Formula	Space group	Functional	Remark	Total magnetic moment [μB/formula unit]
ZnZr(BO$_{3}$)$_{2}$	No. 163	DFT (PBE)	-	0.00
ilmenite nickel(II) titanate	-	B3LYP	in its own antiferromagnetic order	0.00